At the r2SCAN with hybrid band edges level, amorphous Mg0.6Ta0.4O1.6 on GaN (remark: a learned potential made the glass) shows a hole injection barrier of 1.642 eV. At the r2SCAN with hybrid band edges level, an a-LaPO<sub>4</sub>/GaN stack (remark: a learned potential made the glass) shows a hole injection barrier of 1.056 eV. According to r2SCAN+rVV10 with HSE06 band edges, monolayer BiOBr/VS<sub>2</sub> (remark: this method failed a lab check: a barrier's change between two contacts, against spectra) has a barrier height Φ<sub>Bp</sub> of 2.28 eV. At the r2SCAN with hybrid band edges level, an a-Nb<sub>0.6</sub>Be<sub>0.4</sub>O<sub>1.63</sub>N<sub>0.18</sub>/GaN stack (remark: a learned potential made the glass) shows a hole injection barrier of 0.782 eV. At the r2SCAN with HSE06 band edges level, the ReSi/a-Al<sub>2</sub>O<sub>3</sub> interface (remark: a learned potential made the glass; doubtful) shows a barrier height Φ<sub>Bp</sub> of 4.299 eV. According to r2SCAN with hybrid band edges, an a-B<sub>0.6</sub>Mg<sub>0.4</sub>O<sub>1.3</sub>/4H-SiC stack (remark: a learned potential made the glass) has a hole injection barrier of 3.317 eV. At the r2SCAN with HSE06 band edges level, the NbW/a-Al<sub>2</sub>O<sub>3</sub> interface (remark: a learned potential made the glass; doubtful) shows a barrier height Φ<sub>Bp</sub> of 4.46 eV. At the r2SCAN with HSE06 band edges level, the In<sub>3</sub>Cd/a-SiO<sub>2</sub> interface (remark: a learned potential made the glass; doubtful) shows a barrier height Φ<sub>Bp</sub> of 5.262 eV. According to r2SCAN with HSE06 band edges, the crystalline Ta<sub>3</sub>Ru/a-HfSiO<sub>4</sub> interface, interfacial oxygen 7 nm⁻² (remark: a learned potential made the glass; doubtful) has a barrier height Φ<sub>Bp</sub> of 4.074 eV. According to r2SCAN with hybrid band edges, an a-Ta<sub>0.7</sub>Lu<sub>0.3</sub>O<sub>2.2</sub>/4H-SiC stack (remark: a learned potential made the glass) has a hole injection barrier of 2.273 eV. According to r2SCAN with HSE06 band edges, Sn3Sc on amorphous SiO2 (remark: a learned potential made the glass; doubtful) has a barrier height Φ<sub>Bp</sub> of 5.294 eV. At the r2SCAN with HSE06 band edges level, crystalline TiVC2 on amorphous ZrO2 with 7 O/nm² between them (remark: a learned potential made the glass; doubtful) shows a barrier height Φ<sub>Bp</sub> of 4.013 eV. At the r2SCAN with HSE06 band edges level, the GaMn/a-ZrO<sub>2</sub> interface (remark: a learned potential made the glass; doubtful) shows a barrier height Φ<sub>Bp</sub> of 3.89 eV. At the r2SCAN with HSE06 band edges level, the LaPt/a-Al<sub>2</sub>O<sub>3</sub> interface (remark: a learned potential made the glass; doubtful) shows a barrier height Φ<sub>Bp</sub> of 4.94 eV. At the r2SCAN with HSE06 band edges level, crystalline V3Ti on amorphous ZrO2 (remark: a learned potential made the glass; doubtful) shows a barrier height Φ<sub>Bp</sub> of 4.17 eV. According to r2SCAN with HSE06 band edges, the Re<sub>3</sub>Ni/a-HfO<sub>2</sub> interface (remark: a learned potential made the glass; doubtful) has a barrier height Φ<sub>Bp</sub> of 3.682 eV.